{"compound": "YMoB4", "space_group": "Cmmm", "method": "r²SCAN", "mass density [g/cm^3]": 5.96, "atomisation energy per atom [eV atom⁻¹]": 6.42, "DOS at EF [per eV per atom]": 0.046}
{"compound": "CrTiP2N6", "space_group": "C2/c", "method": "r²SCAN", "mass density [g/cm^3]": 4.26, "atomisation energy per atom [eV atom⁻¹]": 5.12}
{"compound": "Co2P (dicobalt phosphide)", "space_group": "#225", "method": "r²SCAN", "mass density [g/cm^3]": 7.43, "E_compound − E_competing phases [meV per atom]": -96, "atomisation energy per atom [eV atom⁻¹]": 4.73, "DOS at EF [per eV per atom]": 0.44, "measured": "Co2P (Pnma): density 7.546 g/cm³ (x-ray)"}
{"compound": "Ru2Si", "space_group": "#62", "method": "r²SCAN", "mass density [g/cm^3]": 9.81, "E_compound − E_competing phases [meV per atom]": 39, "atomisation energy per atom [eV atom⁻¹]": 6.15, "DOS at EF [per eV per atom]": 0.73, "measured": "density 9.75 g/cm³ (orthorhombic)"}